Computed values

r2SCAN gives V4SiSe8 (F-43m) an average self-force constant of V of 156 N/m, an average self-force constant of Si of 184 N/m and an average self-force constant of Se of 131 N/m.
r²SCAN+rVV10 predicts that Na2MnTe2 (Ibam) (T = 300 K) has a frequency at which the normalised accumulated lattice thermal conductivity reaches 50% of 26 1/cm and a frequency at which the normalised accumulated lattice thermal conductivity reaches 90% of 62 1/cm.